{"formula": "α-Ti3AlC2(0001) on orthorhombic LaYO3(110)", "xc": "r2SCAN+rVV10", "shortest distance across [Å]": 2.07, "interface dipole [eV]": 4.16}
{"formula": "monoclinic Pd5B2(100) on rhombohedral Fe2O3(01-12)", "xc": "r2SCAN+rVV10", "shortest distance across [Å]": 1.37, "interface dipole [eV]": 0.22}
{"formula": "cubic TiN(100) on trigonal CaMg2As2(0001)", "xc": "r2SCAN+rVV10", "shortest distance across [Å]": 2.17, "interface dipole [eV]": -0.0944}
{"formula": "tetragonal NbAs(101) on cubic CdTe(110)", "xc": "r2SCAN+rVV10", "shortest distance across [Å]": 2.69, "interface dipole [eV]": 0.410}
{"formula": "MAX-phase Zr2InN(0001) on matlockite-type CaHBr(001)", "xc": "r2SCAN+rVV10", "shortest distance across [Å]": 2.81, "interface dipole [eV]": 1.31}
{"formula": "orthorhombic Mo2C(101) on rhombohedral KHoS2(0001)", "xc": "r2SCAN+rVV10", "shortest distance across [Å]": 2.65, "interface dipole [eV]": 3.74}
{"formula": "hexagonal MoP(10-11) on rhombohedral RbPrSe2(10-14)", "xc": "r2SCAN+rVV10", "shortest distance across [Å]": 2.66, "interface dipole [eV]": 1.50}
{"formula": "Fm-3m ErSb(100) on P41212 SiO2(001)", "xc": "r2SCAN+rVV10", "shortest distance across [Å]": 2.04}
{"formula": "Fm-3m TiN(100) on Fm-3m PbTe(100)", "xc": "r2SCAN+rVV10", "shortest distance across [Å]": 3.21}
{"formula": "3C-Ag(111) on tetragonal TaAs(001)", "xc": "r2SCAN+rVV10", "shortest distance across [Å]": 2.76}
{"formula": "cuprite Cu2O(110) on cubic PbSe(110)", "xc": "r2SCAN+rVV10", "shortest distance across [Å]": 2.24}
{"formula": "orthorhombic FeB(210) on cubic InP(100)", "xc": "r2SCAN+rVV10", "shortest distance across [Å]": 1.94}